First-principles data

crystal, space group, method, result
Al2GaScN4, "Cm, #8", GGA-PBEsol, volume of the conventional unit cell 185.6 Å³; number of formula units Z 2; volume per atom 11.60 Å³
MoAs (molybdenum monoarsenide), "P63/mmc, #194", HISS, cell volume (Z = 4) 124.7 Å³
ScCl3 (scandium trichloride), "R-3, #148", LAK, "unit cell volume (hexagonal axes, Z = 6) 628.6 Å³"
TlBiS2, R-3m, r²SCAN, "cell volume V (hexagonal axes, 12 atoms) 327.6 Å³; volume per atom 27.30 Å³"
InPtZr6, "Pm-3, #200", r²SCAN, unit cell volume 169.4 Å³; number of atoms in the cell 8; volume per atom 21.18 Å³
ScCoIrSn, F-43m, r²SCAN, volume of the conventional unit cell (Z = 4) 256.8 Å³
Cu4CaO5, "Pmmn, #59", r²SCAN+U+rVV10, volume of the unit cell 215.2 Å³; number of formula units Z 2
Sr(IO3)2 (strontium iodate), "Fdd2, #43", r²SCAN+rVV10, cell volume V (72 atoms) 1204 Å³